Computed values

Task: estimate the DFT-r2SCAN result for HfZr3Sn4O12 (space group Pc).
Answer: cell volume V 568.8 Å³ and number of formula units Z 2

Q: What does SevenNet-0 (machine-learned potential) give for Ru₄NiPt₃P₄ (space group No. 215)?
A: The cell volume V is 173.2 Å³ and the number of atoms in the cell is 12.

Q: What does r2SCAN+rVV10 give for BaPb₃Cl₈ (space group No. 221)?
A: The cell volume V (Z = 1) is 349.1 Å³ and the volume per atom is 29.09 Å³.

Task: estimate the DFT-r2SCAN result for Ni(CN)Cl (space group No. 64).
Answer: cell volume V (Z = 8) 504.3 Å³

Task: estimate the DFT-PBE result for TiTaSiGe (space group Pmmm).
Answer: cell volume V 127.7 Å³ and number of formula units Z 2

Q: What does optB88-vdW give for Mg2AuRh (space group P4/mmm)?
A: The cell volume V (4 atoms) is 65.45 Å³.

Task: estimate the DFT-r2SCAN result for scandium vanadate (space group No. 12).
Answer: cell volume V (Z = 4) 304.6 Å³

Q: What does DFT-r2SCAN give for zinc-blende aluminum arsenide (space group No. 216)?
A: The cell volume V (Z = 4) is 183.1 Å³.

Task: estimate the DFT-r2SCAN result for Li₃Cu (space group No. 25) (remark: doubtful: two programs disagree under PBEsol).
Answer: cell volume V 59.80 Å³, number of atoms in the cell 4 and volume per atom 14.95 Å³

Q: What does DFT-r2SCAN give for In₄GaBSb₆ (space group No. 8)?
A: The cell volume V (Z = 2) is 744.0 Å³.

Q: What does DFT-HSE06 give for zircon-type hafnium silicate?
A: The cell volume V (24 atoms) is 255.9 Å³.

Task: estimate the DFT-r2SCAN result for Ta2VNi (space group P4/mmm).
Answer: cell volume V 59.56 Å³ and number of formula units Z 1

Q: What does HSE06+D3(BJ) give for BaS2O6 (space group R3)?
A: The cell volume V (hexagonal axes, Z = 3) is 524.6 Å³.

Q: What does DFT-r2SCAN give for FeV₂S₄ (space group No. 12)?
A: The cell volume V is 233.0 Å³ and the number of formula units Z is 2.

Task: estimate the r2SCAN+rVV10 result for RbSrSb (space group No. 129).
Answer: cell volume V (Z = 2) 270.1 Å³ and volume per atom 45.01 Å³

Task: estimate the DFT-PBEsol result for Hf₄VN₄ (space group No. 87).
Answer: cell volume V (18 atoms) 214.7 Å³ and volume per atom 11.93 Å³